Calculated properties

| Compound | Symmetry | Theory | Volume of the conventional unit cell [Å³] | Number of formula units Z | Volume per atom [Å³] |
|---|---|---|---|---|---|
| Nb₂PtTe₆ | C2/m, #12 | rev-vdW-DF2 | 474.0 | 2 | 26.34 |